## CuAgP2N4 (I-4), 1 + 1 superlattice
PET-OMat-S+D3(BJ) (machine-learned potential) results
elastic Debye temperature: 556.7 K

## Zr2InN (R-3m)
DFT-PBEsol results
elastic Debye temperature: 413.6 K

## CdGaPSe (#160)
DFT-PBEsol results
elastic Debye temperature: 279.3 K

## In5AsSb4 (Cm)
DFT-PBEsol results
elastic Debye temperature: 201.4 K

## BaCuZn2 (#166)
MACE-MPA-0 (machine-learned potential) results
elastic Debye temperature: 211.0 K

## Na2AuH5 (I4mm)
DFT-PBEsol results
elastic Debye temperature: 248.8 K

## RbAgH2Br4 (I222)
DFT-PBEsol results
elastic Debye temperature: 129.2 K

## Y3LuGaB3 (#8)
MACE-MPA-0 (machine-learned potential) results
elastic Debye temperature: 299.3 K